Within r2SCAN+rVV10, Rb4Br3F in P2/c is found to have a per-atom electron population of the occupied Rb(4p) states of 6.0, an occupied Rb 4p band center relative to the valence band maximum of -8.91 eV, a per-atom electron population of the occupied Br(4p) states of 5.8, an occupied Br 4p band center relative to the valence band maximum of -0.56 eV, a per-atom electron population of the occupied F(2p) states of 5.8 and an occupied F 2p band center relative to the valence band maximum of -1.33 eV. Within r2SCAN+rVV10 with HSE06 band edges, the point defect Sr_Ag in AgCu2TaSe4 (silver copper tantalum selenide) in P-42m (at the defect's most favorable μ limit) is found to have an E_f(q = +1, E_F = E_VBM) of 1.04 eV, an E_f(q = 0, E_F = E_VBM) of 2.86 eV and an E_f(q = -1, E_F = E_VBM) of 5.56 eV. Within vdW-DF-cx, the Mg-Cd-Y compound Mg5Cd5Y2 in Pmmm (superlattice, 1/1 stacking) (remark: doubtful: it includes the strain energy of another functional's geometry) is found to have a formation energy per atom of -0.2 eV per atom. dibasic lead sulfate (Pb3O2(SO4)) in P21/m was studied in r2SCAN+rVV10 and r2SCAN, where its α_e equals 4.18, its polaronic binding energy of a conduction electron equals 164 meV, its polaronic electron mass equals 3.8 m_0, its Fröhlich electron-phonon coupling parameter for holes equals 6.73 and its mean LO phonon frequency ω_LO equals 37 meV. YCo3Ti2N4 (yttrium cobalt titanium nitride) in C2/m was studied in r²SCAN (remark: the magnetic order is undecided), where its max. atomic moment equals 2.11 μ_B, its magnetic polarization J equals 0.50 T, its absolute spin polarisation at the Fermi level equals 39 % and its lowest energy among non-FM spin configurations, referenced to FM equals -7 meV per magnetic atom. CsRbSn2O3 (cesium rubidium tin oxide) in R-3m (biaxially strained by -2.4% in the (10-10) plane) was studied in LDA, where its lowest Γ-point phonon frequency excluding acoustic modes (imaginary reported as negative) equals 25.18 cm-1. (SF3)(BF4) in Pnma (element: S) was studied in the Bethe-Salpeter equation for an X-ray absorption spectrum (on r2SCAN's bands), where its BSE-calculated cross-section σ at the first peak of the sulfur K-edge NEXAFS spectrum equals 1.45 Mb. Li4Y3ThS8 in R-3m was studied in r²SCAN, where its electric field gradient (EFG) V_zz at yttrium nuclei equals -0.97 ×10²¹ V/m², its η_Q(Y) equals 0.73, its electric field gradient (EFG) V_zz at thorium nuclei equals 5.34 ×10²¹ V/m², its η_Q(Th) equals 0.00, its Th quadrupolar coupling magnitude equals 402 MHz and its highest nuclear quadrupole resonance frequency of thorium equals 121 MHz. Within HSE06 with spin–orbit coupling, mobile electrons in vaterite-type YBO3 in C2/c is found to have a S at carrier concentration 1e+18 cm⁻³ and T = 300 K of -641 μV/K, a S at carrier concentration 1e+19 cm⁻³ and T = 300 K of -443 μV/K, a S at carrier concentration 1e+20 cm⁻³ and T = 300 K of -254 μV/K and a S at carrier concentration 1e+21 cm⁻³ and T = 300 K of -91 μV/K. Holes in SrZr(AsO4)2 in C2/m was studied in r2SCAN with spin–orbit coupling, where its peak τ-scaled power factor σS²/τ at 300 K equals 14 ×10¹⁰ W/(m K² s), its peak τ-scaled power factor σS²/τ at 600 K equals 20 ×10¹⁰ W/(m K² s) and its peak τ-scaled power factor σS²/τ at 900 K equals 24 ×10¹⁰ W/(m K² s). Within r²SCAN, SrPt3O4 in Pm-3n is found to have an atomic volume of 13 A^3/atom. Within r2SCAN+rVV10 and r2SCAN, epsilon-InSe in P-6m2 (remark: signs depend on the cell's orientation) is found to have a piezo coefficient d22 of 0.1 pC/N. Within HSE, MgZnS2 (magnesium zinc sulfide) in R-3m is found to have a theoretical band gap of 2.9 eV. C12H12BN8O4PbRe in P-1 was studied in r2SCAN+rVV10 shifted to the HSE06 gap, where its direct optical absorption onset E_onset at 1 μm⁻¹ equals 4.49 eV, its theoretical optical absorption onset relative to E_g equals 0.21 eV, its direct optical absorption onset E_onset at 10 μm⁻¹ equals 5.20 eV, its α_direct at λ = 589 nm equals 0.00 per μm and its η_max of an ideal 0.5 μm thick solar cell (direct transitions only) equals 0.0 %. Within r2SCAN+rVV10 with HSE06 band edges, the Pa-3 PdSb2(110)/P42/mnm NiF2(110) interface (remark: this method failed a lab check: a barrier's change between two metals on one substrate) is found to have an n-type Schottky barrier of 2.62 eV and a p-type Schottky barrier of 3.36 eV. CeRhTe in F-43m was studied in r²SCAN, where its effective density of states for holes at T = 300 K equals 7e+20 cm⁻³, its spacing between the uppermost valence band and the next one of like spin equals 1.29 eV and its absolute energy difference between the majority- and minority-spin VBMs equals 0.57 eV. Ca8As2S5 in Cmc21 was studied in HSE, where its theoretical smallest valence-to-conduction band separation at the same k-point equals 1.54 eV and its bandgap calculated with spin–orbit coupling (SOC) equals 1.51 eV. RbGeVI6 in P312 was studied in r2SCAN+U+rVV10, where its nearest-neighbour bond length d(V–I) equals 2.79 Å, its nearest-neighbour bond length d(Ge–I) equals 2.96 Å and its nearest-neighbour bond length d(Rb–I) equals 3.57 Å. the Y-Fe-Co compound Y2Fe3Co in R-3m was studied in r²SCAN, where its theoretical band gap equals 0.0 eV. the Ru-Zn-Al compound Ru6ZnAl5 in Immm was studied in r²SCAN, where its L* equals 69, its redness (a*) equals 31, its CIE 1976 b* coordinate equals 8 and its CIELAB chroma C* equals 31. Within HSE06+D3(BJ), RbVOCl4 in C2 (at the lattice parameters of RbVOBr4) is found to have a theoretical band gap of 2.7 eV. Within r²SCAN, AgInZrS4 in Imma is found to have a C11 of 122 GPa, a C12 of 42.0 GPa, a C13 of 57.0 GPa, a C22 of 109 GPa, a C23 of 64.9 GPa and a C33 of 88.4 GPa. MgV2S6 (magnesium vanadium sulfide) in C2/m (biaxially strained by -1.5% in the (001) plane) was studied in GGA-PBEsol, where its lowest Γ-point phonon frequency excluding acoustic modes (imaginary reported as negative) equals 77.79 cm-1. Within HSE06+D3, Tb4GaSbS9 in Aea2 (remark: 4f levels left out) is found to have a theoretical band gap of 3.0 eV. When it is measured, the band gap is 2.44 eV (orthorhombic). Ca3Ta2O3Te4 in P63 was studied in r²SCAN, where its atomic volume equals 23 A^3/atom. Ru2As3P in Pm was studied in r²SCAN (remark: doubtful: the k-points may have missed a band edge, or a crossing of bands), where its theoretical max. energy gap near E_F equals 0.575 eV and its theoretical E_LUMO − E_HOMO equals 0.575 eV. Li3Np2ZrS6 (lithium neptunium zirconium sulfide) in C2/m was studied in HSE, where its theoretical band gap equals 0.0 eV. Within r2SCAN with spin–orbit coupling, Hf2ZrCo2Si3 (hafnium zirconium cobalt silicide) in Cmcm is found to have a magnetization due to electron spin of 0.14 T. Ca4BiS2 in Cmcm was studied in r2SCAN+rVV10, where its spacing between the uppermost valence band and the next one of like spin equals 0.06 eV. A dilute Zr dopant in NbRuP (niobium ruthenium phosphide) in Pnma was studied in r²SCAN (remark: it replaces Nb; with a chemical potential of -1.52 eV for the replaced atom), where its solution enthalpy referenced to the pure solute element equals -2.39 eV. Within GGA-PBEsol, La3Y3MgIn2Al3 in Imm2 is found to have a density of states N(E) averaged over approximately E_F ± 0.4 eV of 0.603 states/eV per atom, a modulus of rigidity (Hill average) of 31.59 GPa, an aggregate Young's modulus Y (VRH) of 79.96 GPa, a maximum zone-centre vibrational frequency of the computational cell of 227.2 cm-1, a mixing energy relative to LaYInAl and LaYMgAl in the F-43m structure of -2.739 meV per atom and a Hill-averaged Poisson ratio of 0.266. Within HSE, the point defect V_Ir in Ba3Ir(CN)3 in P63/m is found to have a (+3/+2) level relative to the valence band maximum of 0.00 eV, a (+3/+2) level's depth below the conduction band minimum of 1.13 eV, a (+2/+1) level relative to the valence band maximum of 0.34 eV and a (+2/+1) level's depth below the conduction band minimum of 0.79 eV.